Calculated properties

MoWTl2O8 (Immm) was studied in WC (remark: doubtful: it includes the strain energy of another functional's geometry), where its energy of mixing from MoTlO4 and WTlO4 in the Cmmm structure equals -2.776 meV/atom.
Within r2SCAN, Rb2Pd3S4 (Fddd) (at 300 K) is found to have a frequency below which heat is carried (50%) of 88 cm-1 and a frequency below which heat is carried (90%) of 159 cm-1.
hexagonal KSnSb (P6$_{3}$mc, #186) was studied in r2SCAN+rVV10, where its lattice thermal conductivity along a at 300 K by the Boltzmann equation in r2SCAN equals 2.73 W/(m K), its lattice thermal conductivity along b at 300 K by the Boltzmann equation in r2SCAN equals 2.73 W/(m K), its lattice thermal conductivity along c at 300 K by the Boltzmann equation in r2SCAN equals 1.61 W/(m K), its free path beyond which half of the heat is carried at 300 K by the Boltzmann equation in r2SCAN equals 34.0 nm, its mean lattice thermal conductivity with one isotope of each element at 300 K by the Boltzmann equation in r2SCAN equals 2.38 W/(m K) and its share of the heat-carrying phonons' scattering that is by four-phonon collisions at 300 K by the Boltzmann equation in r2SCAN equals 17.3 %.
monoclinic Sr$_{3}$RhO$_{6}$ (C2/m, #12) was studied in r2SCAN, where its mean spins with what they induce (Rh) equals 3 μB.
Co substituting for Ir (next to 2 In and 10 Ir) in Ir8In (I4/mmm) (1 in 24) was studied in MACE-MPA-0 (machine-learned potential), where its substitution energy equals -0.05 eV.
Cs4Ag2SbP (Amm2) was studied in r2SCAN+rVV10, where its hole mass (along b) equals 1.0 m_e, its hole mass (along a) equals 2.6 m_e and its hole mass (along c) equals 3.2 m_e.
CuPdBr4 (C2/m) was studied in r2SCAN+rVV10, where its formation energy equals -0.38 eV/atom.
A vacancy on the Rh sublattice in orthorhombic RhGeTe (Pbca, #61) (under the most favorable growth conditions for the defect) was studied in r2SCAN with HSE06 band edges, where its formation energy with Fermi level at valence band top (charge +1) equals 1.68 eV, its formation energy with Fermi level at valence band top (charge 0) equals 2.05 eV and its formation energy with Fermi level at valence band top (charge -1) equals 2.81 eV.
tetragonal Cs$_{4}$TlCl$_{5}$ (I4, #79) (+1.2% uniaxial strain parallel to [100]) was studied in r2SCAN, where its volume equals 41.3 Å³/atom.
Within GW (G₀W₀@HSE06), MgSiO3 (R32) is found to have a calculated smallest direct gap of 8.928 eV. In the lab, MgSiO3 (enstatite, Pbca) shows a band gap of 8.8 eV (300 K, normal-incidence specular reflectance).
Y2Ag2Te3Se (Cm) was studied in r2SCAN and r2SCAN+rVV10 (remark: signs depend on the cell's orientation), where its Pockels coefficient (r33) equals -3.04 pm/V, its Pockels coefficient (r11) equals 2.52 pm/V, its Pockels coefficient (r51) equals -1.14 pm/V, its Pockels coefficient (r53) equals -0.88 pm/V, its Pockels coefficient (r31) equals -0.84 pm/V and its Pockels coefficient (r23) equals -0.78 pm/V.
Within r2SCAN+U, Sr3Fe2O5 (Immm) is found to have a rms displacement along one axis at 298 K (Sr) of 0.076 Å, a rms displacement along one axis at 298 K (Fe) of 0.071 Å and a rms displacement along one axis at 298 K (O) of 0.089 Å.
Within r2SCAN, orthorhombic LiInF$_{4}$ (Pbcn, #60) is found to have a shear modulus of 37 GPa and a Young's modulus of 96 GPa.
Within r2SCAN, tetragonal La$_{5}$Zn$_{4}$Ge (P4/mmm, #123) is found to have a field gradient Vzz (Ge) of 5.23 ×10²¹ V/m², a field gradient's asymmetry (Ge) of 0.00, a quadrupole coupling size (Ge) of 24.8 MHz and a highest NQR line (Ge) of 4.13 MHz.
Within r2SCAN, hexagonal Ta$_{4}$NbS$_{8}$ (P6$_{3}$/mmc, #194) is found to have an elastic constant (C11) of 221 GPa, an elastic constant (C12) of 59.7 GPa, an elastic constant (C13) of 43.1 GPa, an elastic constant (C33) of 151 GPa and an elastic constant (C44) of 58.2 GPa.
MgHfN2 (I41/amd) was studied in r2SCAN, where its rms displacement along one axis at 0 K (Mg) equals 0.050 Å, its rms displacement along one axis at 0 K (Hf) equals 0.027 Å and its rms displacement along one axis at 0 K (N) equals 0.051 Å.